Computed values

compound & space group & system & functional & remark & result \\
\hline
ScSnZn & P6$_3$/mmc & - & DFT (r2SCAN) & - & resistivity rise at 300 K 0.36 % per K; resistivity at 77 K 4.0 μΩ cm; resistivity of 8nm wire along best of three axes at 300 K 68 μΩ cm; current weighted mean free path at 300 K 18 nm; Drude lifetime at 300 K 35 fs; electronic thermal conductivity by Wiedemann Franz at 300 K 29 W/(m K) \\
CdPd$_2$Yb$_2$ & P4/mbm & - & DFT (r2SCAN) & - & resistivity times mean free path along worst axis 17.9 ×10⁻¹⁶ Ω m² \\
AlCMn$_3$(110) surface & Pm-3m & top layer 2 Mn, then MnAlC & DFT (r2SCAN) & - & work function 3.8 eV \\
K2Mg3O4 & Ibam & - & r2SCAN+U & - & net moment 0.0 μB per atom \\
Sn4As3 & R-3m & - & revPBE & - & energy of formation 0.0 eV per atom \\
Au$_2$LaLi$_2$ & I4/mmm & +1.6% equibiaxial strain in (001), other strain components zero & CHGNet 0.3.0 (machine-learned potential) & doubtful: it relaxed to a cell whose proportions differ from the given one's by over 8% & energy relative to the unstrained cell 3.569 meV/atom; mean in-plane stress, positive in tension 1.570 GPa \\
AgRb$_3$S$_2$ & R-3c & - & r2SCAN+rVV10 & - & elastic constant (C11) 27.4 GPa; elastic constant (C12) 15.9 GPa; elastic constant (C13) 15.5 GPa; elastic constant (C33) 41.1 GPa; elastic constant (C44) 7.6 GPa; elastic constant (C14) 0.8 GPa \\
Zn3CdTe4 & P-43m & - & PET-OMat-S+D3(BJ) (machine-learned potential) & - & energy of mixing from CdTe and ZnTe in the F-43m structure 8.350 meV/atom \\